DFT results

Formula; Symmetry; Method; ωLO,max [cm^-1]
Ca2(Se2O5)(SeO3); P-1; DFT-r2SCAN; 928
Cu(PF6)F; Imma; r2SCAN and HSE06; 990
barium trisulfide (BaS₃); P4̄2₁m; r2SCAN and r2SCAN+rVV10; 473
K₃AuSn₄; Pmmn; DFT-r2SCAN; 182
CuGa₅S₈; C2; DFT-r2SCAN; 409
Sr₂Ca(BO₃)₂; C2/m; DFT-r2SCAN; 1377
ScAl(BO₃)₂; R3̄; DFT-r2SCAN; 1415
lithium orthoantimonate (Li₃SbO₄); P2/c; DFT-r2SCAN; 764